According to r²SCAN+U, usovite-type Ba₂CaCoFe₂F₁₄ (remark: the magnetic order is undecided) has a magnetic moment per formula unit of 7.0 μB.
According to PBE+U, K₃Eu₂AuAs₂ (P6₃/mmc) (remark: another spin order may be lower) has a magnetic moment per formula unit of 15.67 μB.
According to r²SCAN, CrTa₂NbN₄ (R3m) (remark: another spin order may be lower) has a magnetic moment per formula unit of 2.70 μB.
At the GGA-PBEsol level, Nd3Sc2Ge3 (P63/mcm) (remark: 4f moments left out) shows a magnetic moment per formula unit of 0.00 μB.
At the r²SCAN+rVV10 level, BaPbV₂O₇ (Cc) shows a magnetic moment per formula unit of 0.00 μB.
According to SCAN+rVV10, FePt₂Au₃ (Cm) (remark: another spin order may be lower) has a magnetic moment per formula unit of 3.72 μB.
At the PBE+U level, GdMn₄Si₂ (Pnnm) (remark: another spin order may be lower) shows a magnetic moment per formula unit of 6.33 μB.
According to r²SCAN, NbFe₄Sn (F-43m) has a magnetic moment per formula unit of 8.97 μB.
According to HSE, Mg₄TeS₃ (Pm-3m) has a magnetic moment per formula unit of 0.00 μB.
At the r²SCAN level, LaPt₂B₂C (lanthanum platinum borocarbide) (I4/mmm) shows a magnetic moment per formula unit of 0.00 μB.
At the GGA-PBEsol level, CuRuFeAl (F-43m) (remark: another spin order may be lower) shows a magnetic moment per formula unit of 2.81 μB.
According to HISS, BaFe₂Si (P6₃/mmc) (remark: doubtful: the cell isn't fully relaxed; another spin order may be lower) has a magnetic moment per formula unit of 5.61 μB.
At the r²SCAN+D3(BJ) level, NbV₃S₈ (Imm2) (remark: another spin order may be lower) shows a magnetic moment per formula unit of 3.78 μB.
According to r²SCAN, LiLa₂RhO₆ (P2₁/c) has a magnetic moment per formula unit of 2.0 μB.
According to HSE, LiSr3NbO6 (R-3c) has a magnetic moment per formula unit of 0.00 μB.
At the r²SCAN+rVV10 level, PdAsPo (P2₁3) shows a magnetic moment per formula unit of 0.00 μB.